compound  space group  functional  result
CuMnTeS  R3m  r²SCAN  copper 3d density of states at the Fermi energy per eV per copper atom 0.45; manganese 3d density of states at the Fermi energy per eV per manganese atom 0.16; tellurium 5s density of states at the Fermi energy per eV per tellurium atom 0.010; tellurium 5p density of states at the Fermi energy per eV per tellurium atom 1.05; sulfur 3p density of states at the Fermi energy per eV per sulfur atom 0.21
LaYIr  C2/m  r²SCAN  lanthanum 5d density of states at the Fermi energy per eV per lanthanum atom 1.34; lanthanum 4f density of states at the Fermi energy per eV per lanthanum atom 0.075; yttrium 4d density of states at the Fermi energy per eV per yttrium atom 0.85; iridium 5d density of states at the Fermi energy per eV per iridium atom 0.31
HfZr2Rh  P4/mmm  r²SCAN  hafnium 5d density of states at the Fermi energy per eV per hafnium atom 0.74; zirconium 4d density of states at the Fermi energy per eV per zirconium atom 1.10; rhodium 4d density of states at the Fermi energy per eV per rhodium atom 0.60
LaScGe3  P63/mmc  r²SCAN  lanthanum 5d density of states at the Fermi energy per eV per lanthanum atom 0.30; lanthanum 4f density of states at the Fermi energy per eV per lanthanum atom 0.13; scandium 3d density of states at the Fermi energy per eV per scandium atom 0.99; germanium 4s density of states at the Fermi energy per eV per germanium atom 0.013; germanium 4p density of states at the Fermi energy per eV per germanium atom 0.33
KCuZrTe2S  Cmcm  r2SCAN+rVV10  copper 3d density of states at the Fermi energy per eV per copper atom 0.014; zirconium 4d density of states at the Fermi energy per eV per zirconium atom 0.096; tellurium 5s density of states at the Fermi energy per eV per tellurium atom 0.00; tellurium 5p density of states at the Fermi energy per eV per tellurium atom 0.023; sulfur 3p density of states at the Fermi energy per eV per sulfur atom 0.011
SrRh2Cu3  Cmcm  r²SCAN  strontium 4d density of states at the Fermi energy per eV per strontium atom 0.23; rhodium 4d density of states at the Fermi energy per eV per rhodium atom 0.83; copper 3d density of states at the Fermi energy per eV per copper atom 0.15
Rh2Zn6Ga  C2/m  r²SCAN  rhodium 4d density of states at the Fermi energy per eV per rhodium atom 0.44; zinc 3d density of states at the Fermi energy per eV per zinc atom 0.008; gallium 4s density of states at the Fermi energy per eV per gallium atom 0.069; gallium 4p density of states at the Fermi energy per eV per gallium atom 0.30
Tl3NpTi2Te6  C2/m  r2SCAN+rVV10  tellurium 5p density of states at the Fermi energy per eV per tellurium atom 0.004